When a-Ge$_{32}$Si$_{7}$Se$_{61}$ (at.%) is calculated with DFT-HSE06 (remark: a learned potential made the glass), the computed band gap E$_{g}$ excluding band-tail states is 2.151 eV. When a-Ge$_{37}$Te$_{56.7}$Se$_{6.3}$ (at.%) is calculated with DFT-HSE06 (remark: a learned potential made the glass), the computed band gap E$_{g}$ excluding band-tail states is 1.33 eV. When a-Ge$_{9}$Sb$_{9}$Te$_{50.8}$Se$_{31.2}$ (at.%) is calculated with r2SCAN+D3 (remark: a learned potential made the glass), the computed band gap E$_{g}$ excluding band-tail states is 1.077 eV.